gadolinium indate (10-10) [P6_3cm]/magnesium fluoride (110) [P4_2/mnm]
functional: r²SCAN+rVV10 with HSE06 band edges
remark: 4f levels left out
valence band step from MgF2 to GdInO3: 3.21 eV
conduction band step from MgF2 to GdInO3: -2.88 eV

molybdenum disulfide (0001) [P6_3/mmc]/potassium peroxide (111) [Cmce]
functional: r²SCAN+rVV10 with HSE06 band edges
valence band step from KO to MoS2: -0.158 eV
conduction band step from KO to MoS2: -2.95 eV

barium orthotitanate (10-1) [P2_1/c]/sodium oxide (110) [Fm-3m]
functional: r²SCAN+rVV10 with HSE06 band edges
valence band step from Na2O to Ba2TiO4: -0.670 eV
conduction band step from Na2O to Ba2TiO4: 1.50 eV

dicalcium silicide (001) [Pnma]/tantalum pentoxide (100) [C2/c]
functional: r²SCAN+rVV10 with HSE06 band edges
valence band step from Ta2O5 to Ca2Si: 4.11 eV
conduction band step from Ta2O5 to Ca2Si: 0.10 eV

thallium bromide (110) [Pm-3m]/lanthanum oxide (0001) [P-3m1]
functional: r²SCAN+rVV10 with HSE06 band edges
valence band step from La2O3 to TlBr: 0.74 eV
conduction band step from La2O3 to TlBr: -2.69 eV

zinc germanium phosphide (100) [I-42d]/gallium phosphide (100) [F-43m], lattice match 2
functional: HSE06
remark: not checked against measurements
valence band step from GaP to ZnGeP2: 0.08 eV
conduction band step from GaP to ZnGeP2: -0.27 eV

zinc aluminum telluride (100) [I-4]/gallium oxide (100) [C2/m]
functional: r²SCAN+rVV10 with HSE06 band edges
valence band step from Ga2O3 to ZnAl2Te4: 1.71 eV
conduction band step from Ga2O3 to ZnAl2Te4: -0.267 eV

CaAgAs(10-10) [P-62m]/Ag2BaS2(0001) [P-3m1]
functional: r²SCAN+rVV10 with HSE06 band edges
valence band step from Ag2BaS2 to CaAgAs: 1.49 eV